[DFT (r2SCAN)] magnesium zirconate (space group No. 161): maximum polar LO phonon wavenumber = 757 1/cm
[r2SCAN and HSE06] Cu2V2O7 (space group P-1): maximum polar LO phonon wavenumber = 1000 1/cm
[DFT (r2SCAN)] Cd₅(BO₃)₃Cl (space group No. 8): maximum polar LO phonon wavenumber = 1338 1/cm
[DFT (r2SCAN)] Ca2P2O7 (space group P21/c): maximum polar LO phonon wavenumber = 1218 1/cm
[DFT (r2SCAN)] A-type dysprosia: maximum polar LO phonon wavenumber = 631 1/cm
[DFT (r2SCAN)] Mg₃ZnO₄ (space group No. 221): maximum polar LO phonon wavenumber = 675 1/cm
[r2SCAN and r2SCAN+rVV10] Mg2Sn2AsP3 (space group C2): maximum polar LO phonon wavenumber = 385 1/cm
[DFT (r2SCAN)] Sr3Sc2O6 (space group I4/mmm): maximum polar LO phonon wavenumber = 732 1/cm